{"compound": "InSbO₃", "space_group": "R3m", "method": "PET-OMat-S (machine-learned potential)", "conventional cell volume (hexagonal axes) [Å³]": 247.6, "number of atoms in the cell": 15}
{"compound": "BaCaAu₂P₂", "space_group": "P-3m1", "method": "GGA-PBEsol", "unit cell volume (6 atoms) [Å³]": 134.1}
{"compound": "BaLi", "space_group": "Pm-3m", "method": "PET-OMAD-S (machine-learned potential)", "cell volume [Å³]": 81.09, "number of atoms in the cell": 2}
{"compound": "Mo₃Sb₂", "space_group": "R-3m", "method": "GGA-PBEsol", "volume of the conventional unit cell (hexagonal axes, 30 atoms) [Å³]": 584.1}
{"compound": "Cu₃AsS₄", "space_group": "Pc", "method": "r²SCAN", "conventional cell volume [Å³]": 293.0, "number of atoms in the cell": 16}
{"compound": "BaLa5Ir3", "space_group": "Pnma", "method": "r²SCAN", "unit cell volume (Z = 4) [Å³]": 1261}
{"compound": "HfCuGa", "space_group": "P6₃/mmc", "method": "GGA-PBEsol", "unit-cell volume [Å³]": 94.14, "number of atoms in the cell": 6, "volume per atom [Å³]": 15.69}
{"compound": "Ni15GaSi4", "space_group": "P4/mmm", "method": "r²SCAN", "volume of the unit cell [Å³]": 210.6, "number of atoms in the cell": 20}
{"compound": "Sr₃Cu₂In₃", "space_group": "C2/m", "method": "r²SCAN", "cell volume [Å³]": 449.8, "number of formula units Z": 2}
{"compound": "WPt₃", "space_group": "Pmmm", "method": "SG4", "volume of the unit cell (4 atoms) [Å³]": 59.95}
{"compound": "Sr₂CoZnO₂Se₂", "space_group": "P3m1", "method": "LDA+U", "volume of the conventional unit cell [Å³]": 153.1, "number of atoms in the cell": 8, "volume per atom [Å³]": 19.14}
{"compound": "cubic Laves phase TiCo₂", "method": "PET-OMat-S (machine-learned potential)", "unit-cell volume (24 atoms) [Å³]": 293.6}
{"compound": "Sc₅Se₄S", "space_group": "I4/m", "method": "r²SCAN", "conventional cell volume [Å³]": 398.0, "number of formula units Z": 2, "volume per atom [Å³]": 19.90}
{"compound": "IrSn₂", "space_group": "I4/mcm", "method": "GGA-PBEsol", "unit cell volume [Å³]": 234.2, "number of atoms in the cell": 12, "volume per atom [Å³]": 19.52}
{"compound": "yellow indium(III) iodide", "method": "r2SCAN+D3(BJ)", "volume of the unit cell (16 atoms) [Å³]": 704.7}
{"compound": "HgCdSeTe", "space_group": "I-4m2", "method": "r²SCAN", "conventional cell volume [Å³]": 1033, "number of atoms in the cell": 32, "volume per atom [Å³]": 32.28}
{"compound": "TaWTiN₃", "space_group": "P-62m", "method": "GGA-PBEsol", "unit cell volume [Å³]": 126.8, "number of atoms in the cell": 12, "volume per atom [Å³]": 10.57}
{"compound": "Zr4CoNi", "space_group": "Cmme", "method": "EAM (force field)", "unit-cell volume [Å³]": 431.3, "number of atoms in the cell": 24}
{"compound": "ScPtZn", "space_group": "P-62m", "method": "BEEF-vdW", "cell volume [Å³]": 161.1, "number of atoms in the cell": 9}
{"compound": "HfTiNi₂Ge₂", "space_group": "R3m", "method": "LDA", "unit cell volume (hexagonal axes) [Å³]": 270.8, "number of formula units Z": 3}
{"compound": "Mo₄Rh₃Ni₃", "space_group": "P3m1", "method": "GGA-PBEsol", "cell volume [Å³]": 135.3, "number of formula units Z": 1, "volume per atom [Å³]": 13.53}
{"compound": "InTaSe2", "space_group": "P-6m2", "method": "r2SCAN+rVV10", "unit cell volume [Å³]": 88.76, "number of atoms in the cell": 4}
{"compound": "lead metastannate", "space_group": "Amm2", "method": "GGA-PBE", "conventional cell volume (10 atoms) [Å³]": 143.7, "volume per atom [Å³]": 14.37}
{"compound": "Cs2AgBiF6", "space_group": "Fm-3m", "method": "r²SCAN", "unit-cell volume [Å³]": 819.6, "number of formula units Z": 4}
{"compound": "Ba₃NiO₄", "space_group": "R-3c", "method": "HSEsol", "unit cell volume (hexagonal axes) [Å³]": 853.1, "number of formula units Z": 6, "volume per atom [Å³]": 17.77}
{"compound": "RhAuAl4", "space_group": "I41/amd", "method": "r²SCAN", "volume of the conventional unit cell [Å³]": 417.8, "number of formula units Z": 4}
{"compound": "LiTiO₂", "space_group": "P-3m1", "method": "LDA+U", "unit-cell volume [Å³]": 36.18, "number of formula units Z": 1}
{"compound": "Y₂Co₃P₄", "space_group": "P-4m2", "method": "r²SCAN", "cell volume (9 atoms) [Å³]": 133.8}
{"compound": "AlB2-type TaB2", "space_group": "P6/mmm", "method": "PW91", "unit cell volume [Å³]": 27.66, "number of formula units Z": 1}
{"compound": "Ag2CrO4", "space_group": "Pnma", "method": "r2SCAN+D4", "cell volume V [Å³]": 376.9, "number of atoms in the cell": 28}
{"compound": "C₁₈H₁₀Cl₂N₂", "space_group": "P2₁/c", "method": "r2SCAN+D3(BJ)", "volume of the conventional unit cell (64 atoms) [Å³]": 644.1, "volume per atom [Å³]": 10.06}
{"compound": "Ca₂CdAl₇", "space_group": "P4mm", "method": "GGA-PBEsol", "cell volume V (Z = 1) [Å³]": 209.3, "volume per atom [Å³]": 20.93}